Calculated properties

Sr₃Pd₃Zn (space group Cmcm) / r2SCAN meta-GGA / elastic constant (C11): 88.5 GPa / elastic constant (C12): 37.3 GPa / elastic constant (C13): 39.0 GPa / elastic constant (C22): 69.1 GPa / elastic constant (C23): 38.7 GPa / elastic constant (C33): 77.5 GPa
La₃CoGe (space group P2₁/m) / r2SCAN meta-GGA / elastic constant (C44): 5.4 GPa / elastic constant (C55): 8.6 GPa / elastic constant (C66): 26.0 GPa / elastic constant (C15): -0.4 GPa / elastic constant (C25): 0.1 GPa / elastic constant (C35): -5.2 GPa
LiBF₄ (lithium borofluoride) (space group P3₁21) / r2SCAN meta-GGA / elastic constant (C11): 16.7 GPa / elastic constant (C12): 6.1 GPa / elastic constant (C13): 7.2 GPa / elastic constant (C33): 28.2 GPa / elastic constant (C44): 7.3 GPa / elastic constant (C14): 1.4 GPa
Zn₂SnSe₄ (space group I4̄2m) / r2SCAN+rVV10 / elastic constant (C11): 56.6 GPa / elastic constant (C12): 28.4 GPa / elastic constant (C13): 32.9 GPa / elastic constant (C33): 62.8 GPa / elastic constant (C44): 33.4 GPa / elastic constant (C66): 31.5 GPa